Simulation summary

Calculations on Cu2Ni4Pd [Cm] with EAM (force field) yield a unit cell volume (Z = 2) of 164.9 Å³ and a volume per atom of 11.78 Å³.
With r2SCAN, we obtain for Mo2RhV3 [P4/mmm] a unit cell volume (6 atoms) of 84.51 Å³ and a volume per atom of 14.09 Å³.
Calculations on UGeS [P4/nmm] with HSE06 yield a unit-cell volume (Z = 2) of 123.4 Å³.
Calculations on Al4GeO8 [C2/m] with HSE06 yield a volume of the unit cell of 256.4 Å³ and a number of formula units Z of 2.
With PET-OMat-S (machine-learned potential), we obtain for MgN5Zr4 [I4/m] a cell volume V of 236.8 Å³ and a number of formula units Z of 2.
Calculations on MoO5W [I4mm] with PBEsol yield a unit cell volume (14 atoms) of 246.8 Å³.
Calculations on Mo4N3 [I4/mmm] with PET-OMat-S (machine-learned potential) yield a conventional cell volume (14 atoms) of 154.4 Å³.
Calculations on Ca2Pd [I4/mcm] with r2SCAN yield a unit cell volume (12 atoms) of 328.4 Å³ and a volume per atom of 27.36 Å³.
Calculations on Mg4Rh7Ge6 [Im-3m] with r2SCAN yield a volume of the conventional unit cell (34 atoms) of 526.0 Å³.
With EAM (force field), we obtain for Al8Co3Fe4Ni [Pm-3m] a cell volume V (16 atoms) of 211.3 Å³ and a volume per atom of 13.21 Å³.
With r2SCAN, we obtain for Ag2Se3Si [P21/c] a unit cell volume (Z = 4) of 585.1 Å³ and a volume per atom of 24.38 Å³.
With r2SCAN+rVV10, we obtain for GeSe2Sn [R-3m] a unit cell volume (hexagonal axes) of 291.0 Å³ and a number of formula units Z of 3.
Calculations on Ag2Sc [I4/mmm] with vdW-DF2 yield a unit cell volume (6 atoms) of 124.0 Å³.
Calculations on Fe2Ga [P-3m1] with r2SCAN yield a unit cell volume (3 atoms) of 37.17 Å³ and a volume per atom of 12.39 Å³.
Calculations on HfNb6C [I4/mmm] with r2SCAN+rVV10 yield a unit cell volume of 269.3 Å³ and a number of formula units Z of 2.
Calculations on Ge2Si4W3 [Fmm2] with r2SCAN yield a unit cell volume (36 atoms) of 502.8 Å³ and a volume per atom of 13.97 Å³.